DFT results

Task: estimate the rSCAN result for trigonal CuGaO₂ (#156).
Answer: net magnetic moment 0.23 μB per formula unit

Task: estimate the r²SCAN result for cubic Y₂MnS₄ (#227) (remark: other calculations of this phase find no net moment).
Answer: net magnetic moment 5.00 μB per formula unit

Task: estimate the r2SCAN+rVV10 result for rhombohedral KBaAu₃Sb₂ (#166).
Answer: net magnetic moment 0.00 μB per formula unit

Q: What does r²SCAN give for orthorhombic Zr₅Ge₂Te₂ (#64)?
A: The net magnetic moment is 0.00 μB per formula unit.